First-principles data

formula; space group; system; functional; remark; result
TiHfBa2O6; P4mm; substitutional nitrogen on the oxygen site, 1b site (0.5, 0.5, 0.96), under growth conditions most favorable to the defect; r2SCAN with HSE06 band edges; further charges may be stable; "formation energy with Fermi level at valence band top (charge +3) -2.14 eV; formation energy with Fermi level at valence band top (charge +2) -0.95 eV; formation energy with Fermi level at valence band top (charge +1) 0.57 eV; formation energy with Fermi level at valence band top (charge 0) 2.09 eV; formation energy with Fermi level at valence band top (charge -1) 3.69 eV"
AlGa7Sb8; F-43m; gallium interstitial, defect formation energy minimized over growth conditions; r2SCAN+rVV10 with HSE06 band edges; further charges may be stable; "formation energy with Fermi level at valence band top (charge +1) 1.21 eV; formation energy with Fermi level at valence band top (charge 0) 2.13 eV"
CdCu2SiSeS3; Cm; substitutional nitrogen on the selenium site, defect formation energy minimized over growth conditions; r2SCAN with HSE06 band edges; further charges may be stable; "formation energy with Fermi level at valence band top (charge 0) 3.11 eV; formation energy with Fermi level at valence band top (charge -1) 3.67 eV"
SrCaMgSbAs; Cmc21; Ca vacancy, in the growth that favours it most; r2SCAN+rVV10 with HSE06 band edges; further charges may be stable; "formation energy with Fermi level at valence band top (charge +3) 3.57 eV; formation energy with Fermi level at valence band top (charge +2) 3.22 eV; formation energy with Fermi level at valence band top (charge +1) 3.77 eV; formation energy with Fermi level at valence band top (charge -1) 3.60 eV; formation energy with Fermi level at valence band top (charge -2) 3.81 eV"
Sn9TiO20; C2/m; substitutional antimony on the tin site, 4i, frac. coords. 0.4 0 0.9, growth conditions minimizing the defect's E_form; r2SCAN with HSE06 band edges; -; formation energy with Fermi level at valence band top (charge +1) -3.01 eV
Ba2MgB2O6; R-3m; substitutional nitrogen on the oxygen site, defect formation energy minimized over growth conditions; r2SCAN with HSE06 band edges; -; "formation energy with Fermi level at valence band top (charge +1) 1.32 eV; formation energy with Fermi level at valence band top (charge 0) 2.14 eV; formation energy with Fermi level at valence band top (charge -1) 4.91 eV"
Rh2O3(II)-type In2O3; -; substitutional zinc on the indium site, defect formation energy minimized over growth conditions; r2SCAN with HSE06 band edges; -; "formation energy with Fermi level at valence band top (charge +2) 0.46 eV; formation energy with Fermi level at valence band top (charge +1) 1.10 eV; formation energy with Fermi level at valence band top (charge 0) 2.05 eV; formation energy with Fermi level at valence band top (charge -1) 3.20 eV"
6H-ZnS; P63mc; substitutional fluorine on the sulfur site, 2b site (1/3, 2/3, 0.29), under the growth conditions most favorable for the defect; r2SCAN with HSE06 band edges; -; "formation energy with Fermi level at valence band top (charge +1) -0.70 eV; formation energy with Fermi level at valence band top (charge -1) 4.36 eV"
ZnTe; P63mc; N on Te's site, site 2b at 1/3 2/3 0.47, in the growth that favours it most; r2SCAN+rVV10 with HSE06 band edges; -; "formation energy with Fermi level at valence band top (charge 0) 2.55 eV; formation energy with Fermi level at valence band top (charge -1) 2.64 eV"
Al3CuAs2Se2; P-4m2; substitutional magnesium on the copper site, defect formation energy minimized over growth conditions; r2SCAN with HSE06 band edges; -; "formation energy with Fermi level at valence band top (charge +1) -0.34 eV; formation energy with Fermi level at valence band top (charge 0) 1.64 eV; formation energy with Fermi level at valence band top (charge -1) 4.13 eV"
scheelite VLuO4; -; substitutional magnesium on the lutetium site, defect formation energy minimized over growth conditions; r2SCAN with HSE06 band edges; -; "formation energy with Fermi level at valence band top (charge +1) 1.43 eV; formation energy with Fermi level at valence band top (charge -1) 3.23 eV"
Ti3Sr2O8; C2/m; substitutional nitrogen on the oxygen site, 4i, frac. coords. 0.09 0 0.4, growth conditions minimizing the defect's E_form; r2SCAN with HSE06 band edges; -; "formation energy with Fermi level at valence band top (charge +3) -2.53 eV; formation energy with Fermi level at valence band top (charge +2) -1.12 eV; formation energy with Fermi level at valence band top (charge 0) 2.76 eV; formation energy with Fermi level at valence band top (charge -1) 4.23 eV"
RuPSe; P21/c; vacancy on the selenium sublattice, defect formation energy minimized over growth conditions; r2SCAN with HSE06 band edges; -; "formation energy with Fermi level at valence band top (charge +4) 2.73 eV; formation energy with Fermi level at valence band top (charge +3) 2.31 eV; formation energy with Fermi level at valence band top (charge +2) 2.05 eV; formation energy with Fermi level at valence band top (charge +1) 2.37 eV; formation energy with Fermi level at valence band top (charge 0) 2.83 eV; formation energy with Fermi level at valence band top (charge -1) 3.69 eV"
HfScCuS4; Imma; vacancy on the copper sublattice, defect formation energy minimized over growth conditions; r2SCAN with HSE06 band edges; -; "formation energy with Fermi level at valence band top (charge 0) 0.73 eV; formation energy with Fermi level at valence band top (charge -1) 0.74 eV"
Zn3HgSe4; Pmn21; vacancy on the zinc sublattice, 2a position (0, 0.83, 0.49), optimal growth conditions for forming this defect; r2SCAN+rVV10 with HSE06 band edges; -; formation energy with Fermi level at valence band top (charge -2) 2.73 eV
KSb; P21/c; substitutional selenium on the antimony site, Wyckoff position 4e (0.32, 0.6, 0.29), at the chemical potential limit most favorable to the defect; r2SCAN+rVV10 with HSE06 band edges; -; "formation energy with Fermi level at valence band top (charge +1) 0.68 eV; formation energy with Fermi level at valence band top (charge 0) 1.21 eV; formation energy with Fermi level at valence band top (charge -1) 2.00 eV; formation energy with Fermi level at valence band top (charge -2) 3.45 eV; formation energy with Fermi level at valence band top (charge -3) 4.96 eV"
Zn4TeSe3; P-43m; Se vacancy, in the growth that favours it most; r2SCAN+rVV10 with HSE06 band edges; -; "formation energy with Fermi level at valence band top (charge +2) 0.01 eV; formation energy with Fermi level at valence band top (charge +1) 1.50 eV; formation energy with Fermi level at valence band top (charge 0) 2.05 eV; formation energy with Fermi level at valence band top (charge -1) 3.93 eV; formation energy with Fermi level at valence band top (charge -2) 5.50 eV"
CdAg2SiSe4; I-42m; substitutional aluminum on the silicon site, defect formation energy minimized over growth conditions; r2SCAN+rVV10 with HSE06 band edges; further charges may be stable; formation energy with Fermi level at valence band top (charge -1) 0.89 eV
rhombohedral DyOF; -; substitutional nitrogen on the oxygen site, defect formation energy minimized over growth conditions; r2SCAN with HSE06 band edges; further charges may be stable; "formation energy with Fermi level at valence band top (charge +3) -3.20 eV; formation energy with Fermi level at valence band top (charge +2) -1.78 eV; formation energy with Fermi level at valence band top (charge +1) 0.65 eV; formation energy with Fermi level at valence band top (charge 0) 2.26 eV; formation energy with Fermi level at valence band top (charge -1) 4.71 eV"
Na14Mg2Te9; P-3; interstitial Na, in the growth that favours it most; r2SCAN+rVV10 with HSE06 band edges; -; "formation energy with Fermi level at valence band top (charge +1) -1.89 eV; formation energy with Fermi level at valence band top (charge 0) 1.06 eV"
La(CN2)Cl; P21/m; Pr on La's site, in equilibrium with the phases into which the crystal would decompose; r2SCAN with HSE06 band edges; further charges may be stable; "formation energy with Fermi level at valence band top (charge 0) 0.02 eV; formation energy with Fermi level at valence band top (charge -2) 8.69 eV"
AlZn2AgSe4; I-42m; substitutional silicon on the aluminum site, defect formation energy minimized over growth conditions; r2SCAN with HSE06 band edges; further charges may be stable; "formation energy with Fermi level at valence band top (charge +1) -0.72 eV; formation energy with Fermi level at valence band top (charge -1) 3.80 eV"
Sc2BaSi3O10; P21/m; substitutional vanadium on the scandium site, defect formation energy minimized over growth conditions; r2SCAN with HSE06 band edges; further charges may be stable; "formation energy with Fermi level at valence band top (charge +2) -3.37 eV; formation energy with Fermi level at valence band top (charge +1) -1.99 eV; formation energy with Fermi level at valence band top (charge 0) 0.46 eV; formation energy with Fermi level at valence band top (charge -1) 4.94 eV"
SrCaSn; Pnma; Sr vacancy, in the growth that favours it most; r2SCAN with HSE06 band edges; -; "formation energy with Fermi level at valence band top (charge +2) 2.71 eV; formation energy with Fermi level at valence band top (charge 0) 2.14 eV; formation energy with Fermi level at valence band top (charge -1) 2.15 eV; formation energy with Fermi level at valence band top (charge -2) 2.20 eV"